Simulation summary

Q: What does PET-MAD-S 1.6 (machine-learned potential) give for InGaAsSb [R3m]?
A: The volume of the unit cell (hexagonal axes, 24 atoms) is 689.2 Å³.

Task: estimate the r2SCAN+rVV10 result for InSiHS [P-3m1].
Answer: cell volume V 340.3 Å³ and number of atoms in the cell 16

Task: estimate the PET-OMat-S+D3(BJ) (machine-learned potential) result for Mg5ZnSTe5 [P3m1].
Answer: unit cell volume 362.9 Å³ and number of formula units Z 1

Q: What does r2SCAN+rVV10 give for RbKO [P4/nmm]?
A: The volume of the unit cell (Z = 2) is 129.2 Å³.